When Mg vacancy in Mg2AsN3 (Cmc21) is calculated with r2SCAN with HSE06 band edges (remark: further charges may be stable), the unpaired electrons (charge 0) is 0.00, the unpaired electrons (charge -1) is 1 and the unpaired electrons (charge -2) is 0.00.

We ran r2SCAN on AuInZrS3 (Cmcm) and found that its electrons per atom (filled shells, S 3p) is 4.7 and its band centre from the valence band top (filled shells, S 3p) is -3.54 eV.

We ran r2SCAN on a (100)-oriented Cd2Zn3SSe4 surface (C2) (13.7 Å film) and found that its surface electron affinity is 4.42 eV.

We ran r2SCAN on Y4Mg3O9 (R32) and found that its density is 4.30 g/cm³, its energy above competing phases is 255 meV/atom and its cohesive energy is 6.23 eV/atom.

When Au5Zn4Al (P4/mmm) is calculated with r2SCAN, the bulk modulus is 137 GPa.

We ran r2SCAN+U on Bi2NiCoO6 (P21/c) and found that its electrons per atom (filled shells, Bi 6s) is 1.7, its band centre from the Fermi level (filled shells, Bi 6s) is -8.67 eV, its electrons per atom (filled shells, Bi 6p) is 1.2, its band centre from the Fermi level (filled shells, Bi 6p) is -4.50 eV, its electrons per atom (filled shells, Ni 3d) is 8.2 and its band centre from the Fermi level (filled shells, Ni 3d) is -3.42 eV.

We ran LDA on CoNi2Si3P6 (C2) and found that its density of states within about 0.4 eV of the Fermi level is 0.453 states/eV per atom.

When Li2Rh3As (P4/nmm) is calculated with r2SCAN, the phonon-limited resistivity at 300 K is 7.9 μΩ cm.

We ran HSE06 on BaBSe3 (P1) (on the lattice of BaBS3) and found that its calculated band gap is 1.72 eV.

We ran r2SCAN on Mn4Ir2GaSi (P-4m2) and found that its field gradient Vzz (Ga) is -1.40 ×10²¹ V/m², its field gradient's asymmetry (Ga) is 0.00, its quadrupole coupling size (Ga) is 5.79 MHz, its highest NQR line (Ga) is 2.90 MHz and its field gradient's asymmetry (Si) is 0.00.

We ran B3LYP on Li5Al3B2Te10 (I-4) and found that its calculated band gap with spin-orbit coupling is 3.02 eV and its energy above competing phases is 90 meV/atom.

When ScMn6Sn2Ge4 (P6/mmm) is calculated with r2SCAN, the shear modulus is 77.3 GPa, the Young's modulus is 187 GPa, the Poisson ratio is 0.21, the density is 7.50 g/cm³, the hydrostatic bulk modulus is 107 GPa and the universal anisotropy index is 0.03.

When Hg(PF6)Br (P1) is calculated with r2SCAN+rVV10, the mean Bader charge (Hg) is 1.02 e, the mean Bader charge (P) is 3.99 e, the mean Bader charge (Br) is -0.14 e and the mean Bader charge (F) is -0.81 e.

When Co4Ir3 (Immm) is calculated with r2SCAN, the plasma frequency is 4.16 eV, the rms Fermi velocity is 2.73 ×10⁵ m/s, the resistivity times mean free path is 8.65 ×10⁻¹⁶ Ω m², the lowest plasma frequency is 2.24 eV, the highest plasma frequency is 5.36 eV and the resistivity times mean free path along best axis is 5.57 ×10⁻¹⁶ Ω m².

We ran LDA on rock salt HgSe and found that its density of states within about 0.2 eV of the Fermi level is 0.497 states/eV per atom, its mean Fermi velocity is 7.499 10⁵ m/s and its energy relative to the P63/mmc structure is -50.32 meV/atom.

We ran r2SCAN on V6MoGe (Cmmm) and found that its bulk modulus is 202 GPa.

When Lu2Au2Sn (P4_2/mnm) is calculated with r2SCAN, the nearest neighbours (Au–Au) is 2.83 Å, the nearest neighbours (Lu–Au) is 2.87 Å and the nearest neighbours (Au–Sn) is 3.06 Å.

When electron carriers in Cd2Ge2As3P (C2) is calculated with r2SCAN + spin-orbit coupling (remark: The undoped crystal's own electrons and holes change the coefficient by 10 μV/K or more up to 10¹⁸ per cm³ at 900 K, and the second set's often at heavier doping and lower temperature too. Those values hang on the gap, and on giving electrons and holes the same relaxation time. r2SCAN usually makes a gap too narrow. HSE06 gives these bands a gap of 0.83 eV), the highest power factor over relaxation time (300 K) is 0.78 ×10¹⁰ W/(m K² s), the highest power factor over relaxation time (600 K) is 2.6 ×10¹⁰ W/(m K² s) and the highest power factor over relaxation time (900 K) is 12 ×10¹⁰ W/(m K² s).

When La5MgTe8 (I-4) is calculated with r2SCAN+rVV10, the formation energy is -1.71 eV per atom.

We ran HSE06 on Al5Zn (Pmma) and found that its formation energy is 0.06 eV per atom.

We ran r2SCAN + spin-orbit coupling on electron carriers in Li2CdSiO4 (Pmn2_1) and found that its Seebeck coefficient at 300 K (doping 1e+18 per cm³) is -386 μV/K, its Seebeck coefficient at 300 K (doping 1e+19 per cm³) is -197 μV/K and its Seebeck coefficient at 300 K (doping 1e+20 per cm³) is -61 μV/K.

We ran r2SCAN on NbVO5 (Pnma) and found that its density is 3.22 g/cm³, its energy above competing phases is -41 meV/atom and its cohesive energy is 6.31 eV/atom.

When Nb5Cr (Cmmm) is calculated with r2SCAN, the nearest neighbours (Nb–Nb) is 2.78 Å and the nearest neighbours (Nb–Cr) is 2.79 Å.

When Ni_Rh in Mg2NbRh4In (P4/mmm) (1 in 16) is calculated with PET-OMat-S (machine-learned potential), the substitution energy is 0.94 eV.